DFT results

When Ta₂As₃ in Pnma is calculated with PET-OMAD-S (machine-learned potential), the volume of the unit cell is 350.9 Å³ and the number of formula units Z is 4.